First-principles data

Formula & Symmetry & System & Functional & Result \\
\hline
Ag$_2$WSe$_4$ & I$\bar{4}$2m, tetragonal & element: Ag & r2SCAN+rVV10, harmonic, at constant volume & harmonic heat capacity at 298 K by r2SCAN 165.9 J/(mol K) \\
YAu2ZnGa & I-4m2 & - & DFT (r2SCAN) & energy above hull 36 meV/atom; cohesive energy 3.68 eV/atom; states at Fermi level 0.43 per eV per atom; unenhanced Sommerfeld coefficient 5.10 mJ/(mol K²); density 10.54 g/cm³; formation energy with spin-orbit coupling -0.648 eV/atom \\
Sr$_2$ScTiO$_6$ & C2/m, monoclinic & - & DFT (r2SCAN) & energy above hull 60 meV/atom; cohesive energy 6.19 eV/atom; states at Fermi level 0.37 per eV per atom; unenhanced Sommerfeld coefficient 8.8 mJ/(mol K²); density 4.73 g/cm³ \\
Yb$_2$BeSi$_3$ & Fmmm, orthorhombic & - & DFT (r2SCAN) & energy above hull 0.0 meV/atom; cohesive energy 4.26 eV/atom; states at Fermi level 0.53 per eV per atom; unenhanced Sommerfeld coefficient 7.56 mJ/(mol K²); density 6.77 g/cm³; formation energy with spin-orbit coupling -0.630 eV/atom \\
Y$_9$Sb$_7$O$_{24}$ & R3m, rhombohedral & - & r2SCAN, harmonic, at constant volume & harmonic heat capacity at 298 K by r2SCAN 804 J/(mol K) \\
Ti$_3$CuAl$_3$Ge$_2$ & P$\bar{6}$2m, hexagonal & - & DFT (r2SCAN) & energy above hull 62 meV/atom; cohesive energy 4.52 eV/atom; states at Fermi level 0.34 per eV per atom; unenhanced Sommerfeld coefficient 7.20 mJ/(mol K²); density 5.27 g/cm³ \\
Ba$_3$RhIn & Pm, monoclinic & - & DFT (r2SCAN) & energy above hull 52 meV/atom; cohesive energy 3.11 eV/atom; states at Fermi level 0.74 per eV per atom; unenhanced Sommerfeld coefficient 8.75 mJ/(mol K²); density 5.18 g/cm³ \\
SrCdOS & P6$_3$mc, hexagonal & - & DFT (r2SCAN) & vibrational entropy (50 K) 16.8 J/(mol K); vibrational entropy (100 K) 45.6 J/(mol K); vibrational entropy (200 K) 93.6 J/(mol K); vibrational entropy (298 K) 128.0 J/(mol K); vibrational entropy (600 K) 194.0 J/(mol K); vibrational entropy (1000 K) 244.4 J/(mol K) \\
Cu$_3$Al & I4/mmm, tetragonal & - & DFT (r2SCAN) & energy above hull 2 meV/atom; cohesive energy 4.01 eV/atom; states at Fermi level 0.30 per eV per atom; unenhanced Sommerfeld coefficient 2.84 mJ/(mol K²); density 7.50 g/cm³ \\
LaCuMgS$_3$ & P2$_1$/m, monoclinic & - & DFT (r2SCAN) & vibrational entropy (50 K) 16.8 J/(mol K); vibrational entropy (100 K) 58.2 J/(mol K); vibrational entropy (200 K) 133.2 J/(mol K); vibrational entropy (298 K) 186.6 J/(mol K); vibrational entropy (600 K) 286.8 J/(mol K); vibrational entropy (1000 K) 362.4 J/(mol K) \\
Ru$_2$Rh$_4$Pd & R$\bar{3}$m, rhombohedral & - & DFT (r2SCAN) & energy above hull 28 meV/atom; cohesive energy 5.47 eV/atom; states at Fermi level 1.00 per eV per atom; unenhanced Sommerfeld coefficient 16.45 mJ/(mol K²); density 12.36 g/cm³ \\
ZrTiRu & Imma, orthorhombic & - & DFT (r2SCAN) & energy above hull 67 meV/atom; cohesive energy 6.05 eV/atom; states at Fermi level 1.01 per eV per atom; unenhanced Sommerfeld coefficient 7.11 mJ/(mol K²); density 7.62 g/cm³ \\
Ta$_2$PtSe$_2$S$_4$ & C2/m, monoclinic & - & r2SCAN+rVV10 & energy above hull 34 meV/atom; cohesive energy 5.42 eV/atom; states at Fermi level 0.14 per eV per atom; unenhanced Sommerfeld coefficient 2.97 mJ/(mol K²); density 7.52 g/cm³; formation energy with spin-orbit coupling -0.909 eV/atom \\
TiB$_3$ & R$\bar{3}$m, rhombohedral & - & PBEsol+DMFT & electronic heat capacity coefficient γ 2.868 mJ/(mol K²) \\
TaPd & P4/nmm, tetragonal & - & r2SCAN, harmonic, at constant volume & harmonic heat capacity at 298 K by r2SCAN 48.0 J/(mol K) \\
CoPdCu & P4/nmm, tetragonal & - & DFT (r2SCAN) & energy above hull 65 meV/atom; cohesive energy 4.26 eV/atom; states at Fermi level 0.68 per eV per atom; unenhanced Sommerfeld coefficient 4.83 mJ/(mol K²); density 10.05 g/cm³ \\